Simulation summary

* Ni2PdZn4 in I4/mmm: r2SCAN formation energy relative to the convex hull 75 meV per atom, energy of cohesion 3.02 eV per atom, density of states at the Fermi level 0.35 per eV per atom, band value of the electronic specific heat coefficient 5.81 mJ/(mol K²), density 8.37 g cm⁻³